DFT results

Compound, Space group, Method, Remark, Result
Hf2GeSiO8, I-4, LDA, -, conventional cell volume 232.7 Å³; number of atoms in the cell 24; volume per atom 9.695 Å³
Nb5SbO6, I4/mmm, MACE-MPA-0 (machine-learned potential), -, conventional cell volume 324.7 Å³; number of formula units Z 2
Mn4Fe8NiPd, C2, MACE-MPA-0 (machine-learned potential), -, conventional cell volume 329.2 Å³; number of formula units Z 2; volume per atom 11.76 Å³
Ni2TiO4, Fd-3m, r2SCAN+U, -, conventional cell volume 582.4 Å³; number of formula units Z 8; volume per atom 10.40 Å³
AlInN2, Pmc21, PBEsol, -, conventional cell volume (8 atoms) 101.8 Å³
stannite Cu2HgSiTe4, -, PBE, -, conventional cell volume (16 atoms) 461.1 Å³
Pd5S2, C2/c, r²SCAN, -, conventional cell volume (28 atoms) 426.8 Å³
SiGeC2, P31m, MACE-MPA-0+D3(BJ) (machine-learned potential), -, conventional cell volume 138.0 Å³; number of formula units Z 3
BaNd2Ti3O10, P21/m, LDA, it relaxed far from the starting structure, conventional cell volume 801.3 Å³; number of formula units Z 4
K2NbCl2Br4, C2/m, MACE-MPA-0 (machine-learned potential), -, conventional cell volume 598.4 Å³; number of atoms in the cell 18
berlinite AlPO4, P3121, MACE-MPA-0 (machine-learned potential), -, conventional cell volume (Z = 3) 251.2 Å³; volume per atom 13.96 Å³
Ti2SiGeN4O2, P1, MACE-MPA-0 (machine-learned potential), -, conventional cell volume 151.8 Å³; number of formula units Z 1; volume per atom 15.18 Å³
VCr2B4, Immm, r²SCAN, -, conventional cell volume 114.4 Å³; number of atoms in the cell 14
Cs4Fe4O7Cl2, P-3, PBE, -, conventional cell volume 416.5 Å³; number of atoms in the cell 17
Cs2AgF4, Cmce, revPBE+D3, -, conventional cell volume (28 atoms) 639.5 Å³
GeVO4, I41md, r2SCAN+U, -, conventional cell volume (Z = 4) 229.4 Å³
Cu3Fe2W2O12, Pn-3, r2SCAN+U, -, conventional cell volume (38 atoms) 407.0 Å³
Se2PtS6, C2/m, HSE06+D3, -, conventional cell volume (18 atoms) 379.0 Å³
Sc2Sb, P4/nmm, PET-MAD-S 1.6 (machine-learned potential), -, conventional cell volume 139.8 Å³; number of formula units Z 2
BaAuGa2Si, I4mm, HSEsol, -, conventional cell volume 212.3 Å³; number of atoms in the cell 10
Fr4CdP2, R-3m, r2SCAN+SOC, -, "conventional cell volume (hexagonal axes, Z = 3) 999.6 Å³"
Hf2SnSb3, P-4m2, HSE06, -, conventional cell volume 141.9 Å³; number of atoms in the cell 6
NbVRu, Cm, r²SCAN, -, conventional cell volume (6 atoms) 89.52 Å³
TiW, Pm-3m, PBE, -, conventional cell volume (2 atoms) 32.04 Å³